Computed values

| Formula | Symmetry | Case | Theory | Remark | Result | lab value |
|---|---|---|---|---|---|---|
| RbIn(SO4)2 | C2/m | - | r²SCAN shifted to the HSE06 gap | - | n_∞ 1.57; optical permittivity ε_opt 2.46; n at 589 nm 1.58; double refraction at long wavelengths 0.025; birefringence (λ = 589 nm) 0.027; Abbe coefficient 72 | - |
| AlTe (aluminum telluride) | P-6m2 | - | r²SCAN+rVV10 shifted to the HSE06 gap | - | calculated E_onset − E_g 1.23 eV; photon energy hν at the 10 per micron onset of direct absorption 2.93 eV; direct absorption coefficient at 589 nm 0.00 per μm; theoretical maximum power conversion efficiency of a 0.5 μm thick solar cell from direct absorption 5.0 % | - |
| Y2IrGe | P21/m | - | the bands' velocities (r²SCAN, with PBEsol's spin-orbit correction) | - | ω_p (r2SCAN + SOC correction, if any) 2.52 eV | - |
| BiHfTe (bismuth hafnium telluride) | R-3m | - | r²SCAN+rVV10 | - | hyperbolic bandwidth 0.10 eV; mean imaginary dielectric constant ε₂ due to interband transitions at wavelengths of 800 to 2500 nm 21 | - |
| NaBaPtH3 (sodium barium platinum hydride) | P63/mmc | - | DFT-r2SCAN | - | m_h (∥ ab) 0.75 mₑ; c-axis hole mass m_h,c 1.4 mₑ | - |
| Pm2Sn2O7 (promethium tin oxide) | Fd-3m | hydrogen interstitial | the study of a defect in HSE06 (with r²SCAN+rVV10's lattice and size correction) | 4f levels left out | E_C − E_D of interstitial hydrogen (HSE06) 0.69 eV; defect acceptor charge transition level (CTL) relative to E_V from the HSE06 hybrid functional 3.86 eV; deepest defect level from the nearest band edge (HSE06) 0.69 eV; HSE06 formation energy of H_i⁺ at the VBM (H2 gas reference) -1.70 eV | - |
| Mn-Co compound MnCo7 | Fm-3m | - | DFT-r2SCAN | - | mass per unit volume 8.70 g/cc | - |
| La-Co-Sn compound La2Co3Sn | R-3m | - | r²SCAN+SOC | - | La orbital magnetic moment (spin quantization axis along c) -0.004 μ_B; Co orbital magnetic moment (spin quantization axis along c) 0.088 μ_B; m_orb(Co) for M ∥ a 0.092 μ_B | - |
| Ba3In2O6 (barium indium oxide) | I4/mmm | -1.6% biaxial strain in the (001) plane | SCAN0 | - | calculated minimum direct band gap 3.945 eV; median of the optical transition energies 10.65 eV | - |
| Gd-Ni-Al compound GdNi2Al5 | C2/m | - | DFT-r2SCAN | - | density of electronic states g(E) within roughly 0.4 eV on either side of the Fermi level 0.315 states/eV per atom; near-E_F spin polarization 0.95 %; largest on-site spin moment 6.832 μ_B | - |
| Ba-Mg-Au-Zn compound BaMgAuZn2 | Imm2 | - | DFT-r2SCAN | - | incompressibility 48 GPa | - |
| Bi2OSe2 | P4/nmm | n-type conduction | r²SCAN+SOC | The undoped crystal's own electrons and holes change the coefficient by 10 μV/K or more up to 10¹⁹ per cm³ at 600 K and up to 10¹⁹ at 900 K, and the second set's often at heavier doping and lower temperature too. Those values hang on the gap, and on giving electrons and holes the same relaxation time. r2SCAN usually makes a gap too narrow. HSE06 gives these bands a gap of 0.48 eV | maximum PF/τ at 900 K with a Seebeck coefficient of at least 100 μV/K in magnitude 38 ×10¹⁰ W/(m K² s) | - |
| MgS (magnesium sulfide) | P63mc | (10-10) facet, 3.5 Å film | DFT-PBEsol | - | surface ionization energy 4.75 eV | - |
| Ag6TeS2 | C2/m | - | r²SCAN+rVV10 | - | real part of the relative permittivity at 633 nm 8.4; imaginary relative permittivity (2nk) at 633 nm 8.4 | - |
| ZrSn2O6 (zirconium tin oxide) | P-31m | zinc interstitial | r²SCAN, against HSE06's band edges | - | deepest defect transition level, from the nearer of the VBM and CBM 0.99 eV | - |
| Heusler ScPd2Al | Fm-3m | (100) surface, ending in half a plane of Pd over ScAl | DFT-r2SCAN | - | out-of-plane displacement of outer palladium atoms (positive away from the slab centre) -0.22 Å | - |
| SrNiSi2O6 | C2/c | at 300 K | r²SCAN+U | - | median free path of the heat carriers 28 nm; median heat-carrier speed 3.5 km s⁻¹; median phonon scattering time for heat-carrying modes 6.7 ps | - |
| orthorhombic perovskite LaInO3 | - | substitutional lutetium impurity at the lanthanum site, 1 in 8 | HLE17 | - | calculated largest E_g near the Fermi energy 3.077 eV; calculated gap between the highest occupied and lowest unoccupied levels 3.077 eV | - |
| La3GaO6 (lanthanum gallium oxide) | Cmc21 | substitutional magnesium impurity at the gallium site | DD-RSH-CAM | further charges may be stable | (0/-) charge transition level above the VBM 2.01 eV; (0/-) charge transition level below the CBM 4.73 eV | - |
| Cu-Fe-Al compound Cu2FeAl | Fm-3m | - | EAM (force field) | not the ground state | volume 13.0 Å3/atom | - |
| Ca3Al2Te6 (calcium aluminum telluride) | R3 | - | DFT-PBEsol | - | volume 36.6 Å3/atom | - |
| Sn3PtS4Se2Te2 | P1 | - | rev-vdW-DF2 | - | ΔE_f -0.34 eV/atom | - |
| CaCu5-type LaNi5 | P6/mmm | - | revPBE+D3 | - | unit cell dimension a 4.912 Å; lattice parameter c 3.932 Å | a = 5.016, c = 3.982 Å (CaCu5 type) |
| ordered Hf0.5Zr2.5C2 | C2/m | - | DFT-r2SCAN | - | principal EFG component V_zz at the Hf site -3.83 ×10²¹ V/m²; asymmetry parameter η of the Hf EFG tensor 0.63; absolute value of the nuclear quadrupole coupling constant of hafnium 312 MHz; highest-frequency Hf NQR line 64.1 MHz | - |